- Ag2PdIrF8 (P-1): r2SCAN meta-GGA Ag-projected mean phonon frequency 85 cm^-1, Pd-projected mean phonon frequency 176 cm^-1, Ir-projected mean phonon frequency 185 cm^-1, F-projected mean phonon frequency 301 cm^-1
- Fe3VSe4 (P-4): r2SCAN meta-GGA Fe-projected mean phonon frequency 181 cm^-1, V-projected mean phonon frequency 268 cm^-1, Se-projected mean phonon frequency 158 cm^-1
- Cs2PdF6 (Fm-3m): r2SCAN meta-GGA Cs-projected mean phonon frequency 60 cm^-1, Pd-projected mean phonon frequency 269 cm^-1, F-projected mean phonon frequency 293 cm^-1
- KAgP2O6 (P21/c): r2SCAN meta-GGA K-projected mean phonon frequency 117 cm^-1, Ag-projected mean phonon frequency 77 cm^-1, P-projected mean phonon frequency 625 cm^-1, O-projected mean phonon frequency 509 cm^-1
- ZrAl8C7 (R-3m): r2SCAN meta-GGA mean phonon frequency 457 cm^-1, Debye temperature θ_D from the average phonon frequency 877 K, width of the widest forbidden frequency range between phonon bands 36 cm^-1, zero-point vibrational energy 85.1 meV per atom, gravimetric heat capacity at constant volume (298 K) 0.684 kJ/(kg K)
- UVO5 (Pbcm): r2SCAN+U U-projected mean phonon frequency 147 cm^-1, V-projected mean phonon frequency 352 cm^-1, O-projected mean phonon frequency 399 cm^-1
- Hf2Ru3Sb2 (R3m): r2SCAN meta-GGA Hf-projected mean phonon frequency 133 cm^-1, Ru-projected mean phonon frequency 183 cm^-1, Sb-projected mean phonon frequency 157 cm^-1
- Fe8N (I4/mmm): r2SCAN meta-GGA Fe-projected mean phonon frequency 224 cm^-1, N-projected mean phonon frequency 545 cm^-1
- B3AsO6 (C2): r2SCAN meta-GGA B-projected mean phonon frequency 889 cm^-1, As-projected mean phonon frequency 216 cm^-1, O-projected mean phonon frequency 558 cm^-1
- BaLaCuO4 (I4mm): r2SCAN meta-GGA mean phonon frequency 264 cm^-1, Debye temperature θ_D from the average phonon frequency 506 K, zero-point vibrational energy 49.0 meV per atom, gravimetric heat capacity at constant volume (298 K) 0.370 kJ/(kg K)
- CrP4 (C2/c): r2SCAN meta-GGA mean phonon frequency 321 cm^-1, Debye temperature θ_D from the average phonon frequency 615 K, width of the widest forbidden frequency range between phonon bands 41 cm^-1, zero-point vibrational energy 59.6 meV per atom, gravimetric heat capacity at constant volume (298 K) 0.575 kJ/(kg K)
- MnPSe3 (R-3): r2SCAN+rVV10 Mn-projected mean phonon frequency 129 cm^-1, P-projected mean phonon frequency 378 cm^-1, Se-projected mean phonon frequency 140 cm^-1
- LiPN2 (I-42d): r2SCAN meta-GGA Li-projected mean phonon frequency 400 cm^-1, P-projected mean phonon frequency 586 cm^-1, N-projected mean phonon frequency 661 cm^-1
- Ca4IrO6 (R-3c): r2SCAN meta-GGA mean phonon frequency 306 cm^-1, Debye temperature θ_D from the average phonon frequency 587 K, width of the widest forbidden frequency range between phonon bands 12 cm^-1, zero-point vibrational energy 56.9 meV per atom, gravimetric heat capacity at constant volume (298 K) 0.501 kJ/(kg K)
- Ba10MnRu4O20 (I4/mmm): r2SCAN+U mean phonon frequency 258 cm^-1, Debye temperature θ_D from the average phonon frequency 496 K, width of the widest forbidden frequency range between phonon bands 0 cm^-1, zero-point vibrational energy 48.1 meV per atom, gravimetric heat capacity at constant volume (298 K) 0.349 kJ/(kg K)
- Cd4Se3S (Pmn21): r2SCAN+rVV10 Cd-projected mean phonon frequency 99 cm^-1, Se-projected mean phonon frequency 148 cm^-1, S-projected mean phonon frequency 247 cm^-1
- KEu2I5 (P21/c): r2SCAN+rVV10 K-projected mean phonon frequency 84 cm^-1, Eu-projected mean phonon frequency 73 cm^-1, I-projected mean phonon frequency 72 cm^-1
- lithium tetrachlorogallate (P21/c): r2SCAN meta-GGA Li-projected mean phonon frequency 216 cm^-1, Ga-projected mean phonon frequency 194 cm^-1, Cl-projected mean phonon frequency 168 cm^-1
- SmTiO3Cl (C2/m): r2SCAN meta-GGA Sm-projected mean phonon frequency 133 cm^-1, Ti-projected mean phonon frequency 299 cm^-1, O-projected mean phonon frequency 433 cm^-1, Cl-projected mean phonon frequency 167 cm^-1
- BaCo2(AsO4)2 (R-3): r2SCAN+U Ba-projected mean phonon frequency 76 cm^-1, Co-projected mean phonon frequency 212 cm^-1, As-projected mean phonon frequency 329 cm^-1, O-projected mean phonon frequency 452 cm^-1
- ZrSiTe4 (Cmc21): r2SCAN+rVV10 Zr-projected mean phonon frequency 174 cm^-1, Si-projected mean phonon frequency 276 cm^-1, Te-projected mean phonon frequency 105 cm^-1
- cotunnite-type calcium fluoride: r2SCAN meta-GGA Ca-projected mean phonon frequency 227 cm^-1, F-projected mean phonon frequency 270 cm^-1
- BaLa2O4 (Pnma): r2SCAN meta-GGA Ba-projected mean phonon frequency 97 cm^-1, La-projected mean phonon frequency 136 cm^-1, O-projected mean phonon frequency 298 cm^-1
- Ca2Al(SO4)2ClF2·4H2O (I4/m): r2SCAN meta-GGA F-projected mean phonon frequency 304 cm^-1
- Ag5PS4Cl2 (Amm2): r2SCAN meta-GGA Ag-projected mean phonon frequency 65 cm^-1, P-projected mean phonon frequency 382 cm^-1, S-projected mean phonon frequency 251 cm^-1, Cl-projected mean phonon frequency 152 cm^-1
- Mg2VO3 (P-3m1): r2SCAN+U Mg-projected mean phonon frequency 348 cm^-1, V-projected mean phonon frequency 268 cm^-1, O-projected mean phonon frequency 447 cm^-1
- Cu2ZnSnTe2Se2 (Fmm2): r2SCAN+rVV10 Cu-projected mean phonon frequency 124 cm^-1, Zn-projected mean phonon frequency 136 cm^-1, Sn-projected mean phonon frequency 132 cm^-1, Te-projected mean phonon frequency 119 cm^-1, Se-projected mean phonon frequency 150 cm^-1
- manganese(II) hexacyanoruthenate(II) (P-31m): r2SCAN meta-GGA Mn-projected mean phonon frequency 161 cm^-1, Ru-projected mean phonon frequency 242 cm^-1, C-projected mean phonon frequency 732 cm^-1, N-projected mean phonon frequency 553 cm^-1
- K3U2ZrO9 (P3m1): r2SCAN+U K-projected mean phonon frequency 131 cm^-1, U-projected mean phonon frequency 169 cm^-1, Zr-projected mean phonon frequency 218 cm^-1, O-projected mean phonon frequency 332 cm^-1
- NaAl(PO4)F (C2/c): r2SCAN meta-GGA Na-projected mean phonon frequency 210 cm^-1, Al-projected mean phonon frequency 431 cm^-1, P-projected mean phonon frequency 659 cm^-1, O-projected mean phonon frequency 542 cm^-1, F-projected mean phonon frequency 385 cm^-1
- Bi4O3(BO3)2 (P21/c): r2SCAN meta-GGA Bi-projected mean phonon frequency 103 cm^-1, B-projected mean phonon frequency 873 cm^-1, O-projected mean phonon frequency 417 cm^-1
- CuS2O5 (C2/c): r2SCAN+rVV10 Cu-projected mean phonon frequency 189 cm^-1, S-projected mean phonon frequency 479 cm^-1, O-projected mean phonon frequency 456 cm^-1